{"compound": "tetragonal Cd2GeTe4", "space_group": "I-4, #82", "method": "DFT (LDA)", "cell volume V (Z = 2) [Å³]": 434.2}